Calculated properties

As measured, GaSe (phase not stated) has a formation enthalpy of -161.2 kJ/mol. When GaSe (Fm-3m) is calculated with PET-OMat-S (machine-learned potential), the formation energy is -0.37 eV per atom.

We ran DFT (r2SCAN) on orthorhombic Y<sub>2</sub>Cu<sub>3</sub> (Cmcm) and found that its formation energy is -0.23 eV per atom.

When monoclinic Hf<sub>2</sub>ZrZn (P2/m) is calculated with DFT (r2SCAN), the formation energy is -0.13 eV per atom.

We ran HSE06+D3 on monoclinic Cu<sub>2</sub>Se<sub>3</sub> (P2<sub>1</sub>/m) and found that its formation energy is -0.07 eV per atom.

When Ba6RuAg (P-31c) is calculated with DFT (r2SCAN), the formation energy is 0.02 eV per atom.

When monoclinic CuGeSiP<sub>3</sub> (Cm) is calculated with hybrid DFT (HSE06), the formation energy is -0.19 eV per atom.

We ran DFT (r2SCAN) on trigonal BiPt<sub>2</sub>Te<sub>3</sub> (P-3m1) and found that its formation energy is -0.40 eV per atom.

When Y4ZnC2Bi (P-6m2) is calculated with optPBE-vdW (remark: doubtful: it includes the strain energy of another functional's geometry), the formation energy is -0.53 eV per atom.